Calculated properties

rhombohedral YOF was studied in r²SCAN, where its lattice contribution to the thermal conductivity at room temperature, maximized over direction (Boltzmann equation, r2SCAN functional) equals 8.44 W/(m K).

NiCu$_3$ (space group R$\bar{3}$m, no. 166) was studied in r²SCAN, where its V$_{zz}$ at the Ni nucleus equals -3.66 ×10²¹ V/m², its η of the EFG at Ni equals 0.00, its Ni quadrupolar coupling constant C$_Q$ (absolute value) equals 14.3 MHz and its highest-frequency Ni NQR line equals 7.17 MHz.

Within r²SCAN, Cs$_2$MnVSe$_4$ (space group Fddd, no. 70) is found to have an average spin moment per Mn atom including induced moments of 4.5 μ_B and an average spin moment per V atom including induced moments of 0.52 μ_B.

KNaAmF$_6$ (space group P$\bar{1}$, no. 2) was studied in r²SCAN, where its hull distance equals 10 meV per atom, its E$_{coh}$ equals 4.42 eV/atom, its ρ$_{calc}$ equals 5.46 g/cc and its heat of formation with spin-orbit effects included equals -3.416 eV/atom.

Within r²SCAN, W$_3$Ga (space group Pm$\bar{3}$n, no. 223) is found to have an average QTAIM charge of W of 0.04 e and an average QTAIM charge of Ga of -0.12 e.

PdAuZn (space group I4mm, no. 107) was studied in PET-OMAD-S (machine-learned potential), where its polycrystalline shear modulus in the Voigt-Reuss-Hill approximation equals 37.39 GPa, its Young's modulus E in the Hill approximation equals 104.0 GPa, its elastic stiffness coefficient c$_{11}$ equals 191.4 GPa, its elastic stiffness coefficient c$_{12}$ equals 134.3 GPa, its elastic stiffness coefficient c$_{13}$ equals 150.5 GPa and its elastic stiffness coefficient c$_{33}$ equals 169.8 GPa.

Within r2SCAN with HSE06 band edges, a Cl atom occupying an O lattice site in Sr$_3$B$_6$O$_{11}$F$_2$ (space group P2$_1$, no. 4) (Wyckoff position 2a (0.05, 0.48, 0.45)) is found to have a ZPL position for hole capture by a center of charge -1 of 4.30 eV, a relaxation energy for hole capture in charge state -1 of 2.23 eV, a mean phonon energy of the q → q + 1 hole-capture transition with q = -1 of 94 meV, a lower-bound estimate of the Huang–Rhys parameter S for hole trapping in charge state -1 of 23.9, a classical nonradiative hole-trapping barrier (defect charge -1 before capture) of 0.48 eV and a luminescence band maximum for radiative capture of a hole by the defect with charge -1 of 2.06 eV.

Within HSE06, InGa$_2$Te$_3$ (space group C2/m, no. 12) is found to have a calculated min. direct gap of 1.39 eV.

In$_2$GeI$_4$ (space group C2/m, no. 12) was studied in MACE-MPA-0 (machine-learned potential), where its polycrystalline shear modulus in the Voigt-Reuss-Hill approximation equals 5.96 GPa, its Young's modulus E in the Hill approximation equals 14.94 GPa, its ν$_{VRH}$ equals 0.254, its polycrystalline longitudinal elastic wave velocity v$_l$ equals 1.958 km s⁻¹, its transverse wave speed c$_T$ in a polycrystalline solid equals 1.125 km s⁻¹ and its Θ$_D$ (elastic) equals 108.0 K.

MnRhGeO$_6$ (space group P4$_2$nm, no. 102) was studied in HSE06, where its largest sphere-integrated Mn moment magnitude equals 2.62 μ_B and its largest sphere-integrated Rh moment magnitude equals 0.55 μ_B.

Po$_2$Se (space group P6$_3$mc, no. 186) was studied in HSE06, where its calculated min. direct gap equals 0.99 eV and its calculated band gap with SOC equals 0.00 eV.

Within r2SCAN+U, Mg$_2$ZnMnO$_4$ (space group I$\bar{4}$2m, no. 121) is found to have an n-type DOS effective mass of 0.33 mₑ, a 300 K effective density of conduction-band states N$_C$ of 4.7e+18 per cm³, an energy of the next same-spin conduction band above the lowest conduction band of 2.70 eV, a hole eff. mass of 3.1 mₑ, a hole density-of-states effective mass of 8.6 mₑ and an effective valence band density of states (300 K) of 6.4e+20 per cm³.

Within r²SCAN, Lu$_3$ScSb$_4$ (space group Pm$\bar{3}$m, no. 221) (under uniaxial strain of -3% in the [111] direction) is found to have an optical reflectivity at a wavelength of 589 nm of 41.00 %, an index of refraction at 589 nm of 3.612, an index of refraction at 193 nm of 1.540 and an imaginary refractive index (193 nm) of 1.993.

Ba$_8$AgAu$_2$N (space group Cmmm, no. 65) was studied in r²SCAN, where its maximum ρλ over the transport axes equals 52.4 ×10⁻¹⁶ Ω m².

MgPt$_2$Si$_2$ (space group C2/m, no. 12) was studied in PET-OMAD-S (machine-learned potential) (remark: without LO-TO splitting), where its highest phonon wavenumber at q = 0 (without LO–TO splitting) equals 409 cm^-1.

CaNiIrGa$_2$ (space group I$\bar{4}$m2, no. 119) was studied in r²SCAN, where its V$_{zz}$ at the Ca nucleus equals -2.38 ×10²¹ V/m², its η of the EFG at Ca equals 0.00, its Ca quadrupolar coupling constant C$_Q$ (absolute value) equals 2.35 MHz, its highest-frequency Ca NQR line equals 0.503 MHz and its η of the EFG at Ni equals 0.00.